Calculated properties

K2Cu(SeO4)2 (P-1, triclinic) was studied in DFT (r2SCAN), where its unit cell volume equals 232.6 Å³ and its number of atoms in the cell equals 13.
D022 TaPd3 (I4/mmm) was studied in EAM (force field), where its unit cell volume equals 125.9 Å³ and its number of formula units Z equals 2.
Within HSEsol, Tl3BrF2 (P4mm) is found to have a volume of the conventional unit cell of 159.3 Å³, a number of formula units Z of 1 and a volume per atom of 26.55 Å³.
Within DFT (r2SCAN), 2H-AuAlO2 (P6_3/mmc, hexagonal) is found to have a unit cell volume of 86.79 Å³ and a number of atoms in the cell of 8.
Within rev-vdW-DF2, WTiSe3Te (P3m1, trigonal) is found to have a cell volume (12 atoms) of 273.3 Å³.
Within DFT (r2SCAN), HfNiPt (P4/nmm, tetragonal) is found to have a unit cell volume (6 atoms) of 96.30 Å³.
Within PET-MAD-S 1.6 (machine-learned potential), Ca3BN3 (P4/mmm) is found to have a unit-cell volume of 102.2 Å³, a number of formula units Z of 1 and a volume per atom of 14.59 Å³.
SrAuF5 (P-1, triclinic) was studied in DFT (PBEsol), where its conventional cell volume equals 122.0 Å³, its number of formula units Z equals 1 and its volume per atom equals 17.42 Å³.
Within DFT (r2SCAN), RuZn2 (I41/amd) is found to have a cell volume V (24 atoms) of 328.1 Å³ and a volume per atom of 13.67 Å³.
Within DFT (r2SCAN), Yb2IrIn8 (P4/mmm) is found to have a conventional cell volume (Z = 1) of 257.6 Å³.
Within PET-MAD-S 1.6 (machine-learned potential), Pb4ZnSeTe4 (Cm) is found to have a unit cell volume of 687.5 Å³ and a number of atoms in the cell of 20.
Within BEEF-vdW, Y5Th3O13 (R-3) is found to have a unit cell volume (hexagonal axes, Z = 6) of 1977 Å³ and a volume per atom of 15.69 Å³.
Within DFT (PBEsol), LaCuAl3 (I4mm) is found to have a conventional cell volume of 191.9 Å³, a number of atoms in the cell of 10 and a volume per atom of 19.19 Å³.
NaMn2AsTe (P3m1) was studied in r²SCAN+rVV10, where its unit cell volume (Z = 1) equals 119.8 Å³.
Within r²SCAN+rVV10, Zr2Hg3In3 (P4mm, tetragonal) is found to have a cell volume of 170.2 Å³ and a number of atoms in the cell of 8.
Sc2InC MAX phase was studied in DFT (PBEsol), where its volume of the unit cell equals 144.4 Å³ and its number of formula units Z equals 2.
Pb4TeS3 (Pm-3m, cubic) was studied in DFT (PBE), where its volume of the unit cell equals 239.1 Å³ and its number of formula units Z equals 1.
Within DFT (PBEsol), AgSn4 (Ccce, orthorhombic) is found to have a unit cell volume (20 atoms) of 499.1 Å³.
Within DFT (r2SCAN), KPbO(BO3) (Pnma, orthorhombic) is found to have a cell volume (Z = 4) of 396.8 Å³.
Within DFT (PBEsol), cubic antiperovskite Ca3NBi is found to have a cell volume of 114.0 Å³, a number of atoms in the cell of 5 and a volume per atom of 22.81 Å³.
YScAl2Ge2 (Pm, monoclinic) was studied in N12, where its cell volume equals 110.8 Å³ and its number of atoms in the cell equals 6.
Within DFT (r2SCAN), cubic dicopper selenide (Fm-3m, cubic) is found to have a unit-cell volume of 193.0 Å³ and a number of formula units Z of 4.
Zn2TaN3 (Cmc21) was studied in r²SCAN+rVV10, where its unit-cell volume equals 300.2 Å³ and its number of formula units Z equals 4.
Cd2Be3Se5 (C2) was studied in r²SCAN+rVV10, where its cell volume V equals 419.0 Å³ and its number of atoms in the cell equals 20.
WMo2O6 (P42/mnm) was studied in r²SCAN+U+rVV10, where its unit cell volume (18 atoms) equals 212.0 Å³.
Li4LaCu3F12 (Im-3) was studied in DFT (r2SCAN), where its unit cell volume (Z = 2) equals 410.4 Å³.
Sc3BiSeS5 (P2_1/m, monoclinic) was studied in PET-OMat-S (machine-learned potential), where its conventional cell volume (20 atoms) equals 433.5 Å³.
Within DFT-LDA, gallium mononitride (P-6m2, hexagonal) (remark: doubtful: it relaxed to a cell whose proportions differ from the given one's by over 8%) is found to have a unit cell volume (4 atoms) of 50.31 Å³.
zircon-type scandium orthovanadate (I4_1/amd, tetragonal) was studied in PBEsol+U, where its cell volume equals 278.8 Å³ and its number of formula units Z equals 4.
NbWS5 (Pm, monoclinic) was studied in r²SCAN+rVV10, where its unit cell volume equals 845.0 Å³ and its number of formula units Z equals 6.
HoRh3C (Pm-3m, cubic) was studied in DFT (r2SCAN), where its volume of the conventional unit cell equals 70.75 Å³ and its number of atoms in the cell equals 5.
monoclinic nickel diphosphide was studied in r²SCAN0, where its conventional cell volume (12 atoms) equals 175.2 Å³.